{"compound": "NaYW2O8", "space_group": "I-4", "method": "r2SCAN", "total spin moment [μB/formula unit]": 0.00}
{"compound": "sodium peroxide", "space_group": "P-62m", "method": "r2SCAN+rVV10", "total magnetic moment [μB per formula unit]": 0.00}
{"compound": "rutile-type iridium oxide", "method": "PBEsol", "total magnetic moment per formula unit [μB]": 0.00}
{"compound": "Cs2CaCl4", "space_group": "Pbam", "method": "r2SCAN+rVV10", "net magnetisation [μB per formula unit]": 0.00}
{"compound": "GdPd2GaSi2", "space_group": "Cmmm", "method": "PBEsol", "remark": "another spin order may be lower", "total magnetic moment per formula unit [μB]": 6.95}
{"compound": "CoPd3Ni3", "space_group": "Imm2", "method": "r2SCAN", "remark": "another spin order may be lower", "magnetic moment [μB/formula unit]": 5.39}
{"compound": "LaGeSbO6", "space_group": "P312", "method": "r2SCAN", "total spin moment per formula unit [μB]": 0.00}
{"compound": "YTh2HO5", "space_group": "P3m1", "method": "PBE", "magnetic moment per formula unit [μB]": 0.00}